Computed values

Task: estimate the r2SCAN result for CoPt<sub>2</sub>Zn [P4/mmm].
Answer: density ρ 15.37 g/cm³, crystal binding energy relative to isolated atoms 4.74 eV/atom and density of states at the Fermi level 0.382 per eV per atom

Task: estimate the a learned potential result for amorphous Mg64Si36 oxynitride with 8% N.
Answer: density ρ 2.807 g/cm³, atomic number density ρ<sub>0</sub> 84.111 atoms/nm³ and average cation coordination number 4.554

Task: estimate the r2SCAN+U result for Ruddlesden–Popper Sr<sub>3</sub>Ti<sub>2</sub>O<sub>7</sub> [I4/mmm].
Answer: density ρ 5.03 g/cm³ and formation energy with respect to competing phases -2 meV atom⁻¹

Task: estimate the r2SCAN result for Y<sub>2</sub>NiAu<sub>3</sub> [Pmm2] (remark: elastically unstable).
Answer: density ρ 11 g/cm³

Task: estimate the r2SCAN result for Cr<sub>2</sub>RuB<sub>12</sub> [Pnnm].
Answer: density ρ 4.86 g/cm³, formation energy with respect to competing phases 42 meV atom⁻¹, crystal binding energy relative to isolated atoms 6.04 eV/atom and density of states at the Fermi level 0.13 per eV per atom

Q: What does r2SCAN give for Ba<sub>2</sub>Nb<sub>5</sub>O<sub>9</sub> [P4/mmm]?
A: The density ρ is 6.85 g/cm³, the formation energy with respect to competing phases is -11 meV atom⁻¹, the crystal binding energy relative to isolated atoms is 6.66 eV/atom and the density of states at the Fermi level is 0.14 per eV per atom.

Task: estimate the r2SCAN+rVV10 result for a-S<sub>0.73</sub>Se<sub>0.16</sub>Sb<sub>0.11</sub>.
Answer: density ρ 2.927 g/cm³ and mean nearest-neighbour bond distance 2.248 angstrom

Task: estimate the r2SCAN+rVV10 result for a-Se<sub>0.67</sub>Sb<sub>0.2</sub>Te<sub>0.13</sub>.
Answer: density ρ 5.066 g/cm³ and mean nearest-neighbour bond distance 2.595 angstrom

Q: What does HSE06 give for BiSbSi<sub>3</sub>S<sub>9</sub> [P6<sub>3</sub>]?
A: The density ρ is 3.067 g/cm³, the mean nearest-neighbour (NN) spacing is 2.174 angstrom, the a-axis length is 8.473 angstrom, the lattice constant c is 12.25 angstrom, the average nearest-neighbor distance around Bi (CN = 3) is 2.579 angstrom and the average nearest-neighbor distance around Sb (CN = 3) is 2.469 angstrom.

Task: estimate the r2SCAN result for YSiBr5 [P21/m].
Answer: density ρ 3.31 g/cm³, formation energy with respect to competing phases 76 meV atom⁻¹ and crystal binding energy relative to isolated atoms 3.69 eV/atom

Task: estimate the r2SCAN+rVV10 result for a-Ta<sub>0.71</sub>Al<sub>0.18</sub>Ba<sub>0.11</sub>O<sub>2.15</sub> (remark: a learned potential made the glass).
Answer: density ρ 6.81 g/cm³

Q: What does r2SCAN give for Ti<sub>5</sub>In [P4/mmm]?
A: The density ρ is 5.480 g/cm³, the mean nearest-neighbour (NN) spacing is 2.829 angstrom, the a-axis length is 3.380 angstrom, the lattice constant c is 9.393 angstrom and the average Ti-site bond length (14 nearest neighbors) is 3.032 angstrom.

Q: What does r2SCAN give for scheelite-type holmium orthovanadate?
A: The density ρ is 6.68 g/cm³ and the formation energy with respect to competing phases is 22 meV atom⁻¹.

Q: What does r2SCAN give for YNi6Zn6 [Immm]?
A: The density ρ is 8.11 g/cm³, the formation energy with respect to competing phases is 31 meV atom⁻¹, the crystal binding energy relative to isolated atoms is 3.43 eV/atom and the density of states at the Fermi level is 0.48 per eV per atom.

Task: estimate the r2SCAN+rVV10 result for Ca<sub>3</sub>PdN [Pm-3m].
Answer: density ρ 3.71 g/cm³, formation energy with respect to competing phases 56 meV atom⁻¹, crystal binding energy relative to isolated atoms 3.93 eV/atom and density of states at the Fermi level 0.47 per eV per atom

Q: What does r2SCAN give for HgCd3O4 [Pmn21]?
A: The density ρ is 7.54 g/cm³, the formation energy with respect to competing phases is 111 meV atom⁻¹ and the crystal binding energy relative to isolated atoms is 2.81 eV/atom.

Task: estimate the r2SCAN+U+rVV10 result for NiPd<sub>2</sub>O<sub>5</sub> [P-3].
Answer: density ρ 7.11 g/cm³ and formation energy with respect to competing phases 33 meV atom⁻¹

Task: estimate the r2SCAN+rVV10 result for AgGaSi<sub>2</sub>P<sub>4</sub> [I-4].
Answer: density ρ 3.83 g/cm³, formation energy with respect to competing phases -7 meV atom⁻¹ and crystal binding energy relative to isolated atoms 4.00 eV/atom

Task: estimate the r2SCAN result for Ti2SnO6 [Pbcn].
Answer: density ρ 5.33 g/cm³, formation energy with respect to competing phases 19 meV atom⁻¹ and crystal binding energy relative to isolated atoms 6.12 eV/atom

Q: What does r2SCAN give for Co<sub>0.76</sub>Zr<sub>0.18</sub>P<sub>0.06</sub> amorphous alloy (remark: a learned potential made the glass)?
A: The density ρ is 8.152 g/cm³ and the formation energy E<sub>f</sub> is -0.116 eV/atom.

Q: What does r2SCAN+rVV10 give for a-Zn<sub>0.67</sub>Ge<sub>0.25</sub>Ga<sub>0.08</sub>O<sub>1.29</sub> (remark: a learned potential made the glass)?
A: The density ρ is 5.07 g/cm³.

Q: What does r2SCAN+rVV10 give for a-S<sub>0.77</sub>Ge<sub>0.23</sub> (remark: a learned potential made the glass)?
A: The density ρ is 2.475 g/cm³, the Young's modulus of elasticity is 12.320 GPa, the average coordination number is 2.460, the mean nearest-neighbour bond distance is 2.191 angstrom and the formation energy E<sub>f</sub> is -0.176 eV/atom.

Task: estimate the PBEsol result for ScB<sub>3</sub>As<sub>4</sub> [P-4m2].
Answer: density ρ 4.891 g/cm³, mean nearest-neighbour (NN) spacing 2.137 angstrom, a-axis length 3.335 angstrom, lattice constant c 11.51 angstrom and average Sc-site bond length (4 nearest neighbors) 2.719 angstrom

Task: estimate the r2SCAN result for Ba<sub>2</sub>SnO<sub>2</sub>Se<sub>2</sub> [P2<sub>1</sub>/m].
Answer: density ρ 5.549 g/cm³, mean nearest-neighbour (NN) spacing 2.343 angstrom, a-axis length 7.017 angstrom, cell parameter along the b axis 6.393 angstrom, lattice constant c 8.098 angstrom and β angle of the conventional unit cell 106.1 degrees

Task: estimate the r2SCAN+rVV10 result for a-Te<sub>0.87</sub>Ge<sub>0.07</sub>As<sub>0.06</sub> (remark: a learned potential made the glass).
Answer: density ρ 5.609 g/cm³, Young's modulus of elasticity 18.944 GPa, average coordination number 2.377, mean nearest-neighbour bond distance 2.767 angstrom and formation energy E<sub>f</sub> 0.108 eV/atom

Task: estimate the r2SCAN+rVV10 result for Zr2SSe3 [Pm].
Answer: density ρ 4.989 g/cm³, mean nearest-neighbour (NN) spacing 2.627 angstrom, a-axis length 6.133 angstrom, cell parameter along the b axis 3.762 angstrom, lattice constant c 6.513 angstrom and β angle of the conventional unit cell 90.13 degrees

Q: What does r2SCAN+U give for BaAg<sub>2</sub>O<sub>4</sub> [I4<sub>1</sub>/a]?
A: The density ρ is 6.55 g/cm³ and the formation energy with respect to competing phases is -90 meV atom⁻¹.

Q: What does r2SCAN give for NaZr2TaC2O2 [R-3m]?
A: The density ρ is 7.55 g/cm³, the formation energy with respect to competing phases is -3 meV atom⁻¹, the crystal binding energy relative to isolated atoms is 7.06 eV/atom and the density of states at the Fermi level is 0.13 per eV per atom.

Q: What does r2SCAN+rVV10 give for amorphous hafnium lutetium silicon oxynitride (Lu/(Hf+Lu+Si) = 0.39, Si/(Hf+Lu+Si) = 0.11, N/(N+O) = 0.47) (remark: a learned potential made the glass)?
A: The density ρ is 9.15 g/cm³.

Q: What does r2SCAN give for W<sub>0.54</sub>Ta<sub>0.38</sub>Ir<sub>0.08</sub> amorphous alloy (remark: a learned potential made the glass; some cells are partly ordered)?
A: The density ρ is 17.8 g/cm³.

Q: What does r2SCAN+U give for LaNiInRuO<sub>6</sub> [C2]?
A: The density ρ is 6.04 g/cm³ and the formation energy with respect to competing phases is 139 meV atom⁻¹.

Q: What does a learned potential give for a-Al<sub>0.44</sub>Si<sub>0.42</sub>Y<sub>0.14</sub>O<sub>1.71</sub>?
A: The density ρ is 2.941 g/cm³, the atomic number density ρ<sub>0</sub> is 75.575 atoms/nm³ and the average cation coordination number is 4.485.